Calculated properties

According to r2SCAN+rVV10, monoclinic Bi5In4 (C2/m) has a formation energy of 0.05 eV/atom.
According to r²SCAN, trigonal Cd2Mg2SSe3 (P3m1) has a formation energy of -1.14 eV/atom.
According to r²SCAN, K3BiF8 (C2/c) has a formation energy of -2.63 eV/atom.
According to r2SCAN+U, monoclinic Cu11Mn13O32 (C2/m) has a formation energy of -1.50 eV/atom.
At the r2SCAN+U level, rhombohedral Ca4NiO6 (R-3c) shows a formation energy of -2.64 eV/atom.
According to GGA-PBEsol, orthorhombic AsBGeSi (I212121) (1/1 SL) has a formation energy of 0.01 eV/atom.
According to r²SCAN, orthorhombic LaMn4Si2 (Cmmm) has a formation energy of -0.41 eV/atom.
At the r²SCAN level, Y3Cu4Ge2Si2 (Immm) shows a formation energy of -0.68 eV/atom.
At the r2SCAN-L level, PtF3 (P321) (remark: doubtful: it includes the strain energy of another functional's geometry) shows a formation energy of -1.17 eV/atom.
At the r²SCAN level, orthorhombic AsCa3P (Ibca) shows a formation energy of -1.33 eV/atom.
According to r²SCAN, tetragonal BaNi2Si2 (P4/nmm) has a formation energy of -0.45 eV/atom.
According to GGA-PBEsol, tetragonal Ag2Au3Zn3 (P4mm) has a formation energy of -0.16 eV/atom.
According to r²SCAN, tetragonal Ac2Be2O7Si (P-421m) has a formation energy of -3.36 eV/atom.
According to GGA-PBEsol, monoclinic BaCaIn2Rh4 (P2/m) has a formation energy of -0.26 eV/atom.
According to r2SCAN+rVV10, triclinic Br2Cl6CsPu (P-1) has a formation energy of -1.57 eV/atom.
At the r²SCAN level, monoclinic Cl5GaNa4 (C2/m) shows a formation energy of -1.80 eV/atom.